Calculations on Sb3Te (Cmcm) with rev-vdW-DF2 yield a unit cell volume of 501.0 Å³, a number of formula units Z of 4 and a volume per atom of 31.31 Å³.

With DFT-r2SCAN, we obtain for BaAu2InBi (I-4m2) a conventional cell volume (10 atoms) of 277.4 Å³.